Computed values

1. Bi2SeCl2 (#12): r2SCAN+rVV10 shifted to the HSE06 gap refractive index n (λ → ∞) 2.91, clamped-ion dielectric permittivity ε(∞) 8.45, 589 nm refractive index 3.45, zero-frequency electronic birefringence Δn(0) 0.178, birefringence at 589 nm 0.572, direct absorption onset at α = 1 μm⁻¹ 1.65 eV
2. UBa2O5 (#15): r2SCAN shifted to the HSE06 gap refractive index n (λ → ∞) 1.94, clamped-ion dielectric permittivity ε(∞) 3.74, 589 nm refractive index 1.97, zero-frequency electronic birefringence Δn(0) 0.084, birefringence at 589 nm 0.084, Abbe number (νd) 33
3. CaZn(CO3)2 (R-3): r2SCAN shifted to the HSE06 gap refractive index n (λ → ∞) 1.68, clamped-ion dielectric permittivity ε(∞) 2.84, 589 nm refractive index 1.70, zero-frequency electronic birefringence Δn(0) 0.181, birefringence at 589 nm 0.190, Abbe number (νd) 63 [expt.: refractive index = 1.55 (minrecordite, at 589 nm, along c)]
4. ScNaGe2O6 pyroxene: r2SCAN shifted to the HSE06 gap refractive index n (λ → ∞) 1.76, clamped-ion dielectric permittivity ε(∞) 3.09, 589 nm refractive index 1.78, zero-frequency electronic birefringence Δn(0) 0.041, birefringence at 589 nm 0.044, Abbe number (νd) 47
5. V2U5K6O23 (#14): r2SCAN shifted to the HSE06 gap+SOC refractive index n (λ → ∞) 1.88, clamped-ion dielectric permittivity ε(∞) 3.55, 589 nm refractive index 1.94, zero-frequency electronic birefringence Δn(0) 0.082, birefringence at 589 nm 0.087, Abbe number (νd) 22
6. ZrAg2S3 (#9): r2SCAN shifted to the HSE06 gap refractive index n (λ → ∞) 3.02, clamped-ion dielectric permittivity ε(∞) 9.15, 589 nm refractive index 3.61, zero-frequency electronic birefringence Δn(0) 0.169, birefringence at 589 nm 0.570, direct absorption onset at α = 1 μm⁻¹ 1.73 eV
7. C7H7AgO3S (#14): r2SCAN+rVV10 shifted to the HSE06 gap refractive index n (λ → ∞) 1.77, clamped-ion dielectric permittivity ε(∞) 3.12, 589 nm refractive index 1.80, zero-frequency electronic birefringence Δn(0) 0.205, birefringence at 589 nm 0.229, Abbe number (νd) 33
8. La6Ge3S14 (#143): r2SCAN shifted to the HSE06 gap refractive index n (λ → ∞) 2.63, clamped-ion dielectric permittivity ε(∞) 6.92, 589 nm refractive index 2.87, zero-frequency electronic birefringence Δn(0) 0.004, birefringence at 589 nm 0.018, direct absorption onset at α = 1 μm⁻¹ 2.23 eV
9. Cr3TeO8 (#186): r2SCAN+U shifted to the HSE06 gap refractive index n (λ → ∞) 2.55, clamped-ion dielectric permittivity ε(∞) 6.53, zero-frequency electronic birefringence Δn(0) 0.586, birefringence at 589 nm 0.740, direct absorption onset at α = 1 μm⁻¹ 1.56 eV
10. BaCu2Se2 (Pnma): r2SCAN shifted to the HSE06 gap refractive index n (λ → ∞) 2.83, clamped-ion dielectric permittivity ε(∞) 8.01, 589 nm refractive index 3.24, zero-frequency electronic birefringence Δn(0) 0.189, birefringence at 589 nm 0.330, direct absorption onset at α = 1 μm⁻¹ 1.76 eV
11. Be2NaK3F8 (#164): r2SCAN shifted to the HSE06 gap refractive index n (λ → ∞) 1.37, clamped-ion dielectric permittivity ε(∞) 1.88, 589 nm refractive index 1.37, zero-frequency electronic birefringence Δn(0) 0.005, birefringence at 589 nm 0.005, Abbe number (νd) 130
12. CsV3[BP2O8(OH)2]2·2H2O (#12): r2SCAN+U shifted to the HSE06 gap refractive index n (λ → ∞) 1.66, clamped-ion dielectric permittivity ε(∞) 2.75, 589 nm refractive index 1.68, zero-frequency electronic birefringence Δn(0) 0.036, birefringence at 589 nm 0.042, Abbe number (νd) 40
13. Lu2CuO4 (I4/mmm): r2SCAN shifted to the HSE06 gap refractive index n (λ → ∞) 2.24, clamped-ion dielectric permittivity ε(∞) 5.01, 589 nm refractive index 2.37, zero-frequency electronic birefringence Δn(0) 0.447, birefringence at 589 nm 0.602, Abbe number (νd) 9.9
14. double perovskite CuBiCs2Cl6 (#225): r2SCAN shifted to the HSE06 gap+SOC refractive index n (λ → ∞) 2.23, clamped-ion dielectric permittivity ε(∞) 4.96, 589 nm refractive index 2.62, direct absorption onset at α = 1 μm⁻¹ 2.38 eV, theoretical E_onset − Eg 0.65 eV, direct absorption onset at α = 10 μm⁻¹ 2.55 eV
15. RbIBr4 (#15): r2SCAN+rVV10 shifted to the HSE06 gap refractive index n (λ → ∞) 2.29, clamped-ion dielectric permittivity ε(∞) 5.26, 589 nm refractive index 2.55, zero-frequency electronic birefringence Δn(0) 0.444, birefringence at 589 nm 0.582, Abbe number (νd) 5.8
16. SrCd2Br6·8H2O (P21212): r2SCAN+rVV10 shifted to the HSE06 gap refractive index n (λ → ∞) 1.77, clamped-ion dielectric permittivity ε(∞) 3.13, 589 nm refractive index 1.80, zero-frequency electronic birefringence Δn(0) 0.005, birefringence at 589 nm 0.005, Abbe number (νd) 32
17. AgCeRbSe3 (#63): r2SCAN+rVV10 shifted to the HSE06 gap refractive index n (λ → ∞) 2.61, clamped-ion dielectric permittivity ε(∞) 6.82, 589 nm refractive index 3.45, zero-frequency electronic birefringence Δn(0) 0.366, birefringence at 589 nm 1.085, direct absorption onset at α = 1 μm⁻¹ 1.88 eV
18. ScY3O4Br4 (#38): r2SCAN+rVV10 shifted to the HSE06 gap refractive index n (λ → ∞) 1.99, clamped-ion dielectric permittivity ε(∞) 3.97, 589 nm refractive index 2.03, zero-frequency electronic birefringence Δn(0) 0.109, birefringence at 589 nm 0.118, Abbe number (νd) 35
19. SrP8N14 (#63): r2SCAN shifted to the HSE06 gap refractive index n (λ → ∞) 1.95, clamped-ion dielectric permittivity ε(∞) 3.80, 589 nm refractive index 1.98, zero-frequency electronic birefringence Δn(0) 0.027, birefringence at 589 nm 0.029, Abbe number (νd) 48
20. HfGd2O5 (#63): r2SCAN shifted to the HSE06 gap refractive index n (λ → ∞) 1.90, clamped-ion dielectric permittivity ε(∞) 3.59, 589 nm refractive index 1.93, zero-frequency electronic birefringence Δn(0) 0.038, birefringence at 589 nm 0.041, Abbe number (νd) 44
21. PdBa5Se4 (#139): r2SCAN+rVV10 shifted to the HSE06 gap refractive index n (λ → ∞) 2.74, clamped-ion dielectric permittivity ε(∞) 7.49, 589 nm refractive index 2.75, zero-frequency electronic birefringence Δn(0) 0.386, birefringence at 589 nm 0.211, direct absorption onset at α = 1 μm⁻¹ 0.72 eV
22. TlTa3O12Se2 (#164): r2SCAN shifted to the HSE06 gap refractive index n (λ → ∞) 2.02, clamped-ion dielectric permittivity ε(∞) 4.07, 589 nm refractive index 2.07, zero-frequency electronic birefringence Δn(0) 0.165, birefringence at 589 nm 0.184, Abbe number (νd) 26
23. Ba4Fe2WMoO12 (C2): r2SCAN+U shifted to the HSE06 gap refractive index n (λ → ∞) 2.35, clamped-ion dielectric permittivity ε(∞) 5.51, 589 nm refractive index 2.44, zero-frequency electronic birefringence Δn(0) 0.065, birefringence at 589 nm 1.310, direct absorption onset at α = 1 μm⁻¹ 1.78 eV
24. MnLi4SiO6 (#5): r2SCAN+U shifted to the HSE06 gap refractive index n (λ → ∞) 1.98, clamped-ion dielectric permittivity ε(∞) 3.91, 589 nm refractive index 2.04, zero-frequency electronic birefringence Δn(0) 0.145, birefringence at 589 nm 0.169, Abbe number (νd) 22
25. rock salt NaI: r2SCAN+rVV10 shifted to the HSE06 gap refractive index n (λ → ∞) 1.85, clamped-ion dielectric permittivity ε(∞) 3.42, 589 nm refractive index 1.90, Abbe number (νd) 25, direct absorption onset at α = 1 μm⁻¹ 4.80 eV, theoretical E_onset − Eg 0.01 eV [expt.: refractive index = 1.775 (undoped), electronic permittivity = 2.91 (rock-salt, square of optical refractive index)]
26. TcLiCsBr6 (#149): r2SCAN+rVV10 shifted to the HSE06 gap refractive index n (λ → ∞) 1.93, clamped-ion dielectric permittivity ε(∞) 3.71, 589 nm refractive index 2.04, zero-frequency electronic birefringence Δn(0) 0.029, birefringence at 589 nm 0.060, Abbe number (νd) 8.4
27. C7H4CuN4O3 (#2): r2SCAN+rVV10 shifted to the HSE06 gap refractive index n (λ → ∞) 1.82, clamped-ion dielectric permittivity ε(∞) 3.32, 589 nm refractive index 1.88, zero-frequency electronic birefringence Δn(0) 0.486, birefringence at 589 nm 0.553, direct absorption onset at α = 1 μm⁻¹ 2.55 eV
28. C6H8N4O6S2 (#15): r2SCAN+rVV10 shifted to the HSE06 gap refractive index n (λ → ∞) 1.74, clamped-ion dielectric permittivity ε(∞) 3.02, 589 nm refractive index 1.77, zero-frequency electronic birefringence Δn(0) 0.277, birefringence at 589 nm 0.299, Abbe number (νd) 35
29. BiGdO3 (#148): r2SCAN shifted to the HSE06 gap refractive index n (λ → ∞) 2.21, clamped-ion dielectric permittivity ε(∞) 4.88, 589 nm refractive index 2.28, zero-frequency electronic birefringence Δn(0) 0.036, birefringence at 589 nm 0.040, Abbe number (νd) 24
30. Sc2YLi3Te6 (#12): r2SCAN+rVV10 shifted to the HSE06 gap refractive index n (λ → ∞) 2.88, clamped-ion dielectric permittivity ε(∞) 8.30, 589 nm refractive index 3.60, zero-frequency electronic birefringence Δn(0) 0.202, birefringence at 589 nm 0.665, direct absorption onset at α = 1 μm⁻¹ 2.14 eV
31. Y4MgCr3O12 (P-1): r2SCAN+U shifted to the HSE06 gap refractive index n (λ → ∞) 2.13, clamped-ion dielectric permittivity ε(∞) 4.55, 589 nm refractive index 2.18, zero-frequency electronic birefringence Δn(0) 0.132, birefringence at 589 nm 0.212, direct absorption onset at α = 1 μm⁻¹ 1.80 eV
32. AlCa11P9 (#45): r2SCAN shifted to the HSE06 gap refractive index n (λ → ∞) 2.85, clamped-ion dielectric permittivity ε(∞) 8.14, 589 nm refractive index 3.29, zero-frequency electronic birefringence Δn(0) 0.070, birefringence at 589 nm 0.082, direct absorption onset at α = 1 μm⁻¹ 2.45 eV